Calculated properties

Al1 B1 N4 Sc2 [P3m1]
functional: PBEsol
remark: without LO-TO splitting
maximum zone-center phonon frequency (no LO-TO splitting): 1102 cm-1

Cu5AgZn6 [Cmmm]
functional: r²SCAN
mean atomic volume: 13.0 A^3/atom

Ca1 P1 Pt3 [P4/nmm]
functional: PBEsol with spin–orbit coupling
phonon energy ħω below which 50% of the resistivity ρ(77 K) arises: 8.5 meV

Cu1 Rh2 W1 [I4/mmm]
functional: HSE06
ΔE_f: -0.21 eV per atom

Ag2 Au3 Mg4 [C2/m]
functional: r²SCAN
shear modulus μ: 21.0 GPa
modulus of elasticity: 58.3 GPa
Poisson's ratio: 0.39
crystal density: 9.49 g/cc
K: 87.2 GPa
universal anisotropic index: 24

Cr1 Cu1 Te8 Ti3 [R3m]
functional: vdW-DF-C09
computed bandgap energy: 0.00 eV

V6MnRu [Amm2]
functional: r²SCAN
shear modulus μ: 67.6 GPa
modulus of elasticity: 177 GPa
Poisson's ratio: 0.31
crystal density: 7.44 g/cc
K: 157 GPa

Br3 Ca2 Eu1 Sb1 [P4/mmm]
functional: r²SCAN+rVV10
Ca–Br nearest-neighbor distance: 3.05 angstrom
Ca–Sb nearest-neighbor distance: 3.05 angstrom
Eu–Br nearest-neighbor distance: 3.05 angstrom

La5ZnPb3 [P63/mcm], +1.6% biaxial strain in the (0001) plane
functional: r²SCAN+rVV10
mean atomic volume: 32.4 A^3/atom

Cr1 O6 Sc1 Te1 [P-31c]
functional: r²SCAN+U
avg. Bader vol. (Sc): 8.7 Å³
avg. Bader vol. (Cr): 7.6 Å³
avg. Bader vol. (Te): 8.3 Å³
avg. Bader vol. (O): 12.7 Å³

Na2 Np1 Te4 Y1 [P2/m]
functional: r²SCAN+rVV10 shifted to the HSE06 gap
computed absorption onset relative to the band gap: 0.16 eV
threshold energy for direct absorption of 10 per micrometer: 2.24 eV
direct-transition absorption coefficient α(589 nm): 5.5 per μm
theoretical maximum power conversion efficiency of a 0.5 μm thick solar cell from direct absorption: 24.9 %

Cu3AsSe4 [I-42m]
functional: r²SCAN
shear modulus μ: 26.3 GPa
modulus of elasticity: 70.1 GPa
Poisson's ratio: 0.33
crystal density: 5.64 g/cc
K: 68.6 GPa
universal anisotropic index: 0.75
lab value: shear modulus 25.2 GPa (298 K, ultrasound), Young's modulus 70 GPa (298 K), density 5.61 g/cm³

ordered Hg0.5Zn0.5Te [P-4m2], hole carriers
functional: r²SCAN with spin–orbit coupling
remark: The undoped crystal's own electrons and holes change the coefficient by 10 μV/K or more up to 10¹⁸ per cm³ at 600 K and up to 10¹⁹ at 900 K, and the second set's often at heavier doping and lower temperature too. Those values, of which some even have their sign reversed, hang on the gap, and on giving electrons and holes the same relaxation time. r2SCAN usually makes a gap too narrow. HSE06 gives these bands a gap of 0.67 eV
Seebeck coefficient S at T = 900 K and doping concentration 1e+18 cm⁻³: -90 μV K⁻¹
Seebeck coefficient S at T = 900 K and doping concentration 1e+19 cm⁻³: 303 μV K⁻¹
Seebeck coefficient S at T = 900 K and doping concentration 1e+20 cm⁻³: 214 μV K⁻¹
Seebeck coefficient S at T = 900 K and doping concentration 1e+21 cm⁻³: 84 μV K⁻¹

Ag1 Fr2 P1 S4 [P-1]
functional: r²SCAN+rVV10
P–S nearest-neighbor distance: 2.03 angstrom
Ag–S nearest-neighbor distance: 2.46 angstrom
Fr–S nearest-neighbor distance: 3.46 angstrom

Ni1 Rh2 Te4 [Fd-3m]
functional: r²SCAN
electron occupation of the 3d subshell per nickel atom: 8.9
occupied Ni 3d band centre relative to E_F: -1.82 eV
electron occupation of the 4d subshell per rhodium atom: 8.3
occupied Rh 4d band centre relative to E_F: -2.90 eV
electron occupation of the 5s subshell per tellurium atom: 1.8
occupied Te 5s band centre relative to E_F: -11.99 eV

Ga2GeO5 [Pnnm]
functional: r²SCAN
largest ω_LO among the polar modes: 864 cm-1

Na1 O4 V2 [C2/c]
functional: r²SCAN+U
energy above the convex hull: 37 meV per atom
crystal density: 3.77 g/cc

Ca5 Fe2 N6 [C2/c]
functional: r²SCAN
crystal density: 3.58 g/cc
decomposition energy ΔE_d (compound minus competing phases): 37 meV per atom
cohesive energy (E_coh): 4.55 eV per atom

Mg2 Sc2 Ti1 [I4/mmm]
functional: r²SCAN
remark: metallic, and in good metals electrons carry most of the heat
K/G: 1.64
longitudinal elastic wave velocity (v_l): 5.91 km s⁻¹
transverse sound velocity: 3.43 km s⁻¹
Debye sound velocity v_D: 3.81 km s⁻¹
Debye temperature T_D: 402 K
minimum phonon thermal conductivity: 0.90 W m⁻¹ K⁻¹

Ba2 In1 Se5 Sm1 [Cmc2_1]
functional: r²SCAN+rVV10
average net Bader charge per Ba atom: 1.46 e
average net Bader charge per Sm atom: 1.86 e
average net Bader charge per In atom: 1.09 e
average net Bader charge per Se atom: -1.17 e

Ac1 Ba2 F8 K1 [I-4m2]
functional: r²SCAN
energy above the convex hull: 9 meV per atom
cohesive energy (E_coh): 5.40 eV per atom
crystal density: 5.02 g/cc
SOC-corrected formation energy: -4.107 eV per atom

CaLaZn4 [Immm]
functional: r²SCAN
ε_1 at 633 nm: -10
imaginary permittivity ε″ at 633 nm: 10

Ba2 In3 Rh2 [C2/m]
functional: r²SCAN
maximum ρλ over the transport axes: 41.5 ×10⁻¹⁶ Ω m²

K1 Nb2 O6 Sr1 [P4/mmm]
functional: r²SCAN with the coupling to phonons
r2SCAN electronic specific heat coefficient γ, including any spin-orbit correction: 5.18 mJ/(mol K²)

Ag3 O14 P2 Sb3 [P2_1/c]
functional: r²SCAN
energy above the convex hull: 0.0 meV per atom
cohesive energy (E_coh): 4.40 eV per atom
crystal density: 5.91 g/cc
SOC-corrected formation energy: -1.539 eV per atom

F6 Pd1 Zr1 [R-3]
functional: r²SCAN
elastic constant C15: -5.2 GPa

RbTe6 [C2/c]
functional: r²SCAN+rVV10
unscreened plasma frequency: 4.09 eV
root-mean-square Fermi velocity: 13.1 ×10⁵ m/s
λ × ρ_0: 38.7 ×10⁻¹⁶ Ω m²
smallest principal plasma frequency: 0.20 eV
largest principal value of ω_p: 7.06 eV
product of resistivity and electron mean free path along the most favourable axis: 13.0 ×10⁻¹⁶ Ω m²

C1 Si1 [R3m], two-dimensional (2D) nanosheet, 3 layers thick
functional: rVV10
cleavage energy E_cl: 0.51 J/m^2

Cu1 Ga1 La1 Ni1 [R3m], +1.5% [1-100] uniaxial strain
functional: HSE03
computed bandgap energy: 0.00 eV

Cr1 Na4 O4 [P-1]
functional: r²SCAN+U
electron effective mass m_e* at 23° to [11−1]: 1.0 mₑ
electron effective mass m_e* at 12° to [1−10]: 1.2 mₑ
electron m* at 18° relative to the c axis: 4.8 mₑ

At1 Mn1 O6 Rb1 [P312]
functional: r²SCAN shifted to the HSE06 gap
computed absorption onset relative to the band gap: 0.10 eV
threshold energy for direct absorption of 10 per micrometer: 3.18 eV
direct-transition absorption coefficient α(589 nm): 0.00 per μm
theoretical maximum power conversion efficiency of a 0.5 μm thick solar cell from direct absorption: 8.8 %

Pd5 Pt1 Zn4 [P4/mmm]
functional: r²SCAN
4d-projected local density of states at the Fermi level per eV per palladium atom: 0.17
5d-projected local density of states at the Fermi level per eV per platinum atom: 0.79
3d-projected local density of states at the Fermi level per eV per zinc atom: 0.007